crystal, symmetry, theory, result
MgGaAlSe4, I-4, r2SCAN + spin-orbit coupling, valence split off energy 0.37 eV; valence spin splitting 19 meV; valence spin splitting coefficient α 0.24 eV Å; conduction spin splitting 0.00 meV
Na2LiCuTe2, Ibam, r2SCAN + spin-orbit coupling, valence split off energy 0.50 eV; valence spin splitting 0.00 meV; valence spin splitting coefficient α 0.00 eV Å; conduction spin splitting 0.00 meV; conduction spin splitting coefficient α 0.00 eV Å